DFT results

CSi3 (P-4m2); LDA; cell volume V: 57.37 Å³; number of formula units Z: 1
Ti₄SSe₄Te₃ (Pm, monoclinic); rVV10; cell volume V: 290.6 Å³; number of atoms in the cell: 12; volume per atom: 24.21 Å³
Bi₆Pt₅Ca (R32, rhombohedral); HSE06; cell volume V (hexagonal axes): 891.1 Å³; number of atoms in the cell: 36
cubic perovskite MnCsF₃; PBEsol (remark: not the ground state); cell volume V: 79.32 Å³; number of formula units Z: 1; volume per atom: 15.86 Å³